1. Mn2NpSi2 [I4/mmm]: hybrid DFT (HSE06) (remark: other calculations of this phase find no net moment) net magnetisation per formula unit 11.92 μ_B
2. LaMn2Ni3 [P6/mmm]: DFT (PBEsol) net moment 7.45 μB/formula unit